C22H32Cl2Cu2N6O10 [P-1] by r²SCAN+rVV10 shifted to the HSE06 gap -> long-wavelength refractive index 1.76, electronic part of the relative permittivity (εel) 3.08, n(589 nm) 1.80, birefringence in the long-wavelength limit 0.288, optical birefringence at 589 nm 0.329, Abbe number Vd 22